When 1L HfSe2 on a W(100) electrode is calculated with r2SCAN+rVV10, the unrelaxed interfacial cleavage energy is 1.91 J/m^2, the interfacial spacing is 2.38 Å, the contact work function is 4.22 eV and the VL shift on addition of the two-dimensional layer is 0.586 eV.
When monoclinic Eu2GeSe4 (P2_1) is calculated with r2SCAN+rVV10, the per-atom electron population of the occupied Se(4p) states is 4.5 and the VBM-referenced center of mass of the occupied Se 4p partial DOS is -3.66 eV.
When monoclinic Hf2MgN6Ti3 (C2/m) is calculated with r2SCAN, the shear modulus G is 190 GPa and the Young's modulus of elasticity is 459 GPa.
We ran r2SCAN with spin–orbit coupling on hexagonal BaFe2Ga9 (P6/mmm) and found that its orbital moment μL of Fe for spins parallel to the c axis is 0.038 μ_B and its μ_orb of Fe (spins ∥ a) is 0.039 μ_B.
We ran r2SCAN+rVV10 on monoclinic ZnCO3·5H2O (P2_1/c) and found that its net magnetic moment μ is 0.00 μB per atom.
When rhombohedral Ca2ClCuO2 (R-3m) is calculated with r2SCAN, the energy above the ground-state hull is 2 meV per atom, the cohesive energy Ec is 4.94 eV/atom and the ρ is 3.24 g/cm³.
We ran r2SCAN+rVV10 on tetragonal Br4CrHg2Rb2 (I4/mmm) and found that its m*_DOS (electrons) is 6.1 mₑ, its NC (300 K) is 3.8e+20 cm⁻³, its gap to the next-higher conduction band in the same spin channel is 0.00 eV, its hole effective mass is 1.1 mₑ, its effective hole mass for density of states calculations is 1.2 mₑ and its valence-band effective DOS at 300 K is 3.3e+19 cm⁻³.
When orthorhombic GaZr (Cmcm) is calculated with r2SCAN, the per-atom electron population of the occupied Zr(4d) states is 3.0, the zirconium 4d band centre (filled states only, Fermi level at zero) is -1.51 eV, the per-atom electron population of the occupied Ga(4s) states is 1.0, the gallium 4s band centre (filled states only, Fermi level at zero) is -6.58 eV, the per-atom electron population of the occupied Ga(4p) states is 2.4 and the gallium 4p band centre (filled states only, Fermi level at zero) is -2.34 eV.
We ran r2SCAN+rVV10 on hexagonal AgAs2Ba2Cu (P-6m2) and found that its bulk elastic modulus is 56 GPa.
We ran r2SCAN+rVV10 on monoclinic Cs2CuI6Y (C2/m) and found that its average partial charge on cesium by Bader partitioning is 0.84 e, its average partial charge on yttrium by Bader partitioning is 1.96 e, its average partial charge on copper by Bader partitioning is 0.48 e and its average partial charge on iodine by Bader partitioning is -0.68 e.
When Im-3m Ta(110) on Cmcm YGe3(010) is calculated with r2SCAN+rVV10, the minimum distance across the interface d_min is 2.66 Å.
We ran r2SCAN with HSE06 band edges on Mg_Li in monoclinic LiMoO4Rb (Cc) (remark: further charges may be stable) and found that its number of unpaired spins in charge state +1 is 0.00 and its number of unpaired spins in charge state 0 is 1.
We ran r2SCAN on alpha-N5P3 (C2/c) and found that its P phonon band center is 593 cm-1 and its N phonon band center is 669 cm-1.
We ran r2SCAN+rVV10 on P6_3/mmc Ru2B3(10-10) with an Im-3m Li(110) overlayer and found that its work of separation is 2.70 J/m^2, its minimum distance across the interface d_min is 2.24 Å and its contact potential difference Φ(film) − Φ(substrate) is -1.84 eV.
We ran r2SCAN on cubic CuMgPtY (F-43m) and found that its average partial charge on yttrium by Bader partitioning is 1.68 e, its average partial charge on magnesium by Bader partitioning is 1.55 e, its average partial charge on platinum by Bader partitioning is -2.29 e and its average partial charge on copper by Bader partitioning is -0.95 e.
We ran HSE06 on triclinic As2Ni3O8 (P-1) and found that its max abs(m) in Ni atomic spheres is 1.73 μ_B.
When orthorhombic AuCdSr (Pnma) is calculated with r2SCAN, the bulk elastic modulus is 51 GPa.
When Fdd2 Au2O3(010) with a Pbcn CaNb2O6(100) overlayer is calculated with r2SCAN+rVV10, the work of separation is 1.39 J/m^2, the minimum distance across the interface d_min is 2.05 Å and the interface dipole potential step ΔV is -3.21 eV.
We ran HSE06 on monoclinic Cd2Hg2S3Se (Pm) ((010) plane strained biaxially by -2.25%) and found that its computed min. direct gap is 1.025 eV, its E_strain is 7.655 meV per atom and its direction-averaged in-plane stress σip (positive for tension) is -1.963 GPa.
We ran r2SCAN on the (111) surface of PdIn (Pm-3m) and found that its WF is 4.43 eV.
When monoclinic C2H4N2NiSe4 (P2_1/c) (at the lattice parameters of C2H4N2NiS4) is calculated with HSE06 (remark: doubtful), the hole effective mass (harmonic mean over directions) is 1.821 mₑ.
When the (1 0 0) surface of tetragonal CuInMg2S4 (I-42m) (5.6-Å-thick slab) is calculated with HSEsol, the computed bandgap energy is 2.05 eV.
We ran HSE06 on Zn in place of In at the interface of TiN(001) on InP(001) (1.43×10¹⁴ per cm²) (remark: a nearly equal site gives another shift; the Fermi level reaches a band edge; an idealized interface; the same calculation in r2SCAN failed its lab check on Si and Ge) and found that its Schottky barrier height for electrons, φBn is 0.75 eV and its valence-band Schottky barrier is 0.60 eV.
We ran r2SCAN+U on Bi3CoO7 (Ama2) (at 300 K) and found that its phonon frequency below which 50% of the heat is carried for a grain size of 100 nm is 47 cm-1 and its phonon frequency below which 90% of the heat is carried for a grain size of 100 nm is 221 cm-1.